Simulation summary

Q: What does r2SCAN give for Ni5ZnSb in P4/mmm?
A: The total magnetic moment per atom is 0.00 μB per atom.

Q: What does HSE06 with spin–orbit coupling give for conduction-band electrons in Zn2PtO4 in P4322, No. 95?
A: The thermopower S with 1e+18 carriers/cm³ at 600 K is -653 μV K⁻¹, the thermopower S with 1e+19 carriers/cm³ at 600 K is -455 μV K⁻¹, the thermopower S with 1e+20 carriers/cm³ at 600 K is -260 μV K⁻¹ and the thermopower S with 1e+21 carriers/cm³ at 600 K is -93 μV K⁻¹.

Q: What does r2SCAN+rVV10 give for InSe on In2Se3-oct?
A: The Eb is 12.1 meV/Å^2, the van der Waals gap is 3.49 angstrom and the interface dipole energy is -0.129 eV.

Task: estimate the LDA result for AuAlSe2 in P42/m.
Answer: CBM effective mass 0.39 m₀

Q: What does r2SCAN with HSE06 band edges give for a lithium-for-magnesium substitution in Mg2SiO4 in Cmc21, No. 36 (4a site (0, 0.36, 0.17), most favorable growth conditions for the defect) (remark: further charges may be stable)?
A: The energy of defect formation with the Fermi level at the gap centre is -0.86 eV.

Q: What does r2SCAN+rVV10 give for TlScGa2Br6 in R3?
A: The electron DOS mass mde is 5.4 m₀, the conduction-band effective DOS at 300 K is 3.1e+20 cm⁻³, the energy distance from the lowest conduction band to the next is 0.02 eV, the effective mass (holes) is 1.0 m₀, the valence-band density-of-states effective mass is 1.0 m₀ and the effective valence band density of states (300 K) is 2.5e+19 cm⁻³.

Q: What does r2SCAN give for SmRu2B2 in Fddd, No. 70?
A: The rms Fermi velocity is 0.37 ×10⁶ m/s, the logarithmic moment ωln of the Eliashberg function is 18 meV, the Allen–Dynes root-mean-square phonon frequency ω2 is 32 meV, the product λ⟨ω²⟩ of electron-phonon coupling strength and mean-square phonon energy is 380 meV², the phonon energy at which the cumulative electron-phonon coupling λ(ω) reaches half its total is 15 meV and the high-energy cut-off of the phonon spectrum is 95 meV.

Q: What does Boltzmann equation in PBEsol give for CuIn2PSe2 in I-4m2, No. 119 (temperature: 300)?
A: The phonon ⟨Γ/ω⟩ at 300 K (PBEsol, BTE) is 2.46 % and the ratio of off-diagonal to total phonon thermal conductivity at 300 K in a PBEsol BTE calculation is 0.86 %.